Mn2FeGaC in C2/m
functional: r²SCAN
magnetic moment per atom: 0.00 μB/atom

Hg2MnTeO6 in R-3
functional: r2SCAN+U
largest atom-resolved magnetic moment: 4.24 μB
magnetization: 0.00 T
abs(P(E_F)): 0.0 %
lowest energy among non-FM spin configurations, referenced to FM: -17 meV per magnetic atom

GaAl2NSb2 in Cm
functional: PET-MAD-S 1.6 (machine-learned potential)
min. optical phonon freq. at Γ (imag. as negative): 71.91 cm-1

Zr2NbCN2 in I4mm
functional: r²SCAN
volume per atom: 11.9 Å³ per atom

Li2BaMg2Te4 in C2/m
functional: HSEsol
computed direct gap E_g^dir: 2.88 eV
density ρ: 4.18 g/cm3
energy relative to competing phases: 54 meV per atom

GaAs:Mg ([Mg] = 10^17.9 cm⁻³, growth temperature 600 °C, anion share 0.5)
functional: VASP (PBEsol)
remark: an upper limit
log10 of the compensating charge concentration in cm⁻³: 12

Ba7MnHgGe in P4/nmm
functional: r²SCAN
largest atom-resolved magnetic moment: 3.94 μB
magnetization: 0.01 T
abs(P(E_F)): 22 %
lowest energy among non-FM spin configurations, referenced to FM: -142 meV per magnetic atom

YScSb2 in P4/mmm
functional: PET-OMAD-S (machine-learned potential)
aggregate shear-wave velocity V_S: 2.440 km s⁻¹
elastic-constant Debye temperature T_D: 270.6 K

B2 ScCu in Pm-3m
functional: GGA-PBEsol
density ρ: 5.45 g/cm3
N(E_F): 0.63 per eV per atom

MgMnGe in P4/nmm
functional: r²SCAN
magnetic moment per atom: 0.00 μB/atom

Lu in P63/mmc
functional: GGA-PBE
min. optical phonon freq. at Γ (imag. as negative): 67.94 cm-1

ilmenite-type MgGeO3 in R-3, under 8 GPa pressure
functional: GGA-PBEsol
hole conductivity effective mass (directional harmonic mean): 1.959 m_0
Hill shear modulus: 110.4 GPa
VRH Young's modulus: 282.6 GPa
C11: 402.8 GPa
C12: 168.2 GPa

SmMn6Ge6 in P6/mmm
functional: r²SCAN
density ρ: 7.92 g/cm3
energy relative to competing phases: 64 meV per atom
N(E_F): 0.29 per eV per atom

SnPtS4 in P2/m
functional: LDA
electron effective mass m*: 0.44 m_0

ZrVGe2 in P4/mmm
functional: GGA-PBEsol
average DOS within approximately ±0.2 eV of the Fermi level: 0.812 states/eV per atom
mean magnitude of the group velocity on the Fermi surface: 2.535 10⁵ m/s
spin polarization around the Fermi energy: 28.19 %
Hill shear modulus: 33.53 GPa
VRH Young's modulus: 91.76 GPa
C11: 161.9 GPa

AlInMnNi in P4/mmm, +1% isotropic strain within the (001) plane
functional: GGA-PBEsol
magnetic moment per atom: 0.60 μB/atom

TiMoRu2 in P4/mmm
functional: AM05
average DOS within approximately ±0.2 eV of the Fermi level: 0.730 states/eV per atom
mean magnitude of the group velocity on the Fermi surface: 4.533 10⁵ m/s

InGa2AlAs4 in R3m, uniaxial strain ε = -3% along [0001]
functional: GGA-PBE
remark: doubtful: the gap is so narrow that the bands may be inverted
hole conductivity effective mass (directional harmonic mean): 0.295 m_0

Fe2IrO6 in P4_2/mnm
functional: r2SCAN+U
density ρ: 7.06 g/cm3
N(E_F): 0.39 per eV per atom

PaSbTe in P4/nmm
functional: r2SCAN+rVV10
magnetic moment per atom: 0.00 μB/atom

CrB-type NbB, +1% strain along [010], no Poisson relaxation
functional: SevenNet-0 (machine-learned potential)
remark: without LO-TO splitting
highest optical phonon frequency at Γ: 570 cm-1

rock-salt CaSe, -3% (001) biaxial strain, out-of-plane dimension fixed
functional: GGA-PBE
hole conductivity effective mass (directional harmonic mean): 0.372 m_0

MgIr2Pt2Zn3 in P4/mmm
functional: r²SCAN
magnetic moment per atom: 0.00 μB/atom

rutile-type SiO2, uniaxial strain ε = -3.6% along [110]
functional: GGA-PBEsol
a: 4.114 Å
c: 2.713 Å
density ρ: 4.348 g/cm3
average nearest-neighbor distance ⟨d_NN⟩: 1.758 Å
minimum distance from Si to its nearest neighbors: 1.741 Å
longest Si–X distance (X = first-shell neighbor): 1.802 Å
measured: unstrained SiO2 (stishovite, P42/mnm): a = 4.178 Å (296 K, X-ray diffraction), density 4.291 g/cm³